| compound | symmetry | case | theory | remark | result |
|---|---|---|---|---|---|
| AlCuF6 | R-3 | temperature: 600 K | r2SCAN | - | lattice thermal conductivity (a) 6.6 W/(m K); lattice thermal conductivity (b) 6.6 W/(m K); lattice thermal conductivity (c) 9.3 W/(m K) |
| AlInCa2Se5 | Cmc21 | temperature: 300 K | r²SCAN+rVV10 | - | lattice thermal conductivity 1.0 W/(m K); isotopically pure lattice thermal conductivity 1.0 W/(m K); lattice thermal conductivity in 100 nm grains 0.90 W/(m K); lattice thermal diffusivity 0.62 mm²/s; isochoric heat capacity 1.61 MJ/(m³ K); heat capacity weighted anharmonic linewidth percent of frequency 3.6 |
| AlZn2AsO6 | C2/c | temperature: 600 K | r2SCAN | - | lattice thermal conductivity (a) 4.3 W/(m K); lattice thermal conductivity (b) 5.2 W/(m K); lattice thermal conductivity (c) 6.4 W/(m K) |
| CrN2 | P-6m2 | temperature: 600 K | r2SCAN | - | lattice thermal conductivity 83 W/(m K); isotopically pure lattice thermal conductivity 85 W/(m K); lattice thermal conductivity in 100 nm grains 48 W/(m K); lattice thermal diffusivity 19 mm²/s; isochoric heat capacity 4.43 MJ/(m³ K); heat capacity weighted anharmonic linewidth percent of frequency 0.61 |
| Y2SeS2 | Immm | temperature: 300 K | r²SCAN+rVV10 | - | lattice thermal conductivity (a) 12 W/(m K); lattice thermal conductivity (b) 8.4 W/(m K); lattice thermal conductivity (c) 5.5 W/(m K) |
| double perovskite RuLa2LiO6 | - | temperature: 300 K | r2SCAN | - | lattice thermal conductivity 3.3 W/(m K); isotopically pure lattice thermal conductivity 3.3 W/(m K); lattice thermal conductivity in 100 nm grains 2.3 W/(m K); lattice thermal diffusivity 1.2 mm²/s; isochoric heat capacity 2.70 MJ/(m³ K); heat capacity weighted anharmonic linewidth percent of frequency 3.5 |
| Sc3AsTe3 | P63/m | temperature: 300 K | r²SCAN+rVV10 | metallic, and in good metals electrons carry most of the heat; the lattice part leaves out scattering by electrons, so may be too high | lattice thermal conductivity (a) 1.7 W/(m K); lattice thermal conductivity (b) 1.7 W/(m K); lattice thermal conductivity (c) 4.7 W/(m K) |
| CdGdCsSe3 | Cmcm | temperature: 300 K | r²SCAN+rVV10 | - | lattice thermal conductivity 1.3 W/(m K); isotopically pure lattice thermal conductivity 1.3 W/(m K); lattice thermal conductivity in 100 nm grains 1.1 W/(m K); lattice thermal diffusivity 1.0 mm²/s; isochoric heat capacity 1.28 MJ/(m³ K); heat capacity weighted anharmonic linewidth percent of frequency 1.8 |
| Mg2MnSe3 | Imm2 | at 300 K | r²SCAN+rVV10 | - | lattice thermal conductivity 14 W/(m K); isotopically pure lattice thermal conductivity 15 W/(m K); lattice thermal conductivity in 100 nm grains 6.5 W/(m K); lattice thermal diffusivity 9.5 mm²/s; isochoric heat capacity 1.50 MJ/(m³ K); heat capacity weighted anharmonic linewidth percent of frequency 0.98 |
| Cr2MnS4 | C2/m | temperature: 300 K | r2SCAN | - | lattice thermal conductivity 5.8 W/(m K); isotopically pure lattice thermal conductivity 5.9 W/(m K); lattice thermal conductivity in 100 nm grains 4.2 W/(m K); lattice thermal diffusivity 2.8 mm²/s; isochoric heat capacity 2.12 MJ/(m³ K); heat capacity weighted anharmonic linewidth percent of frequency 1.6 |
| Ru2ZnO6 | P321 | temperature: 600 K | r2SCAN | - | lattice thermal conductivity (a) 4.9 W/(m K); lattice thermal conductivity (b) 4.9 W/(m K); lattice thermal conductivity (c) 5.8 W/(m K) |
| MgSr2SbAs | Cmc21 | temperature: 600 K | r²SCAN+rVV10 | - | lattice thermal conductivity 1.4 W/(m K); isotopically pure lattice thermal conductivity 1.4 W/(m K); lattice thermal conductivity in 100 nm grains 1.1 W/(m K); lattice thermal diffusivity 1.1 mm²/s; isochoric heat capacity 1.31 MJ/(m³ K); heat capacity weighted anharmonic linewidth percent of frequency 2.7 |
| Ga5AgSe8 | P-42m | temperature: 600 K | r²SCAN+rVV10 | - | lattice thermal conductivity (a) 1.8 W/(m K); lattice thermal conductivity (b) 1.8 W/(m K); lattice thermal conductivity (c) 0.52 W/(m K) |
| MgO | Ibam | temperature: 600 K | r2SCAN | - | lattice thermal conductivity 18 W/(m K); isotopically pure lattice thermal conductivity 18 W/(m K); lattice thermal conductivity in 100 nm grains 12 W/(m K); lattice thermal diffusivity 5.3 mm²/s; isochoric heat capacity 3.37 MJ/(m³ K); heat capacity weighted anharmonic linewidth percent of frequency 1.9 |
| InSbO4 | P21/c | temperature: 600 K | r2SCAN | - | lattice thermal conductivity 9.6 W/(m K); isotopically pure lattice thermal conductivity 9.6 W/(m K); lattice thermal conductivity in 100 nm grains 6.8 W/(m K); lattice thermal diffusivity 3.1 mm²/s; isochoric heat capacity 3.11 MJ/(m³ K); heat capacity weighted anharmonic linewidth percent of frequency 2.2 |
| Al2Se3 | Cc | temperature: 300 K | r2SCAN | - | lattice thermal conductivity (a) 5.0 W/(m K); lattice thermal conductivity (b) 4.2 W/(m K); lattice thermal conductivity (c) 6.9 W/(m K) |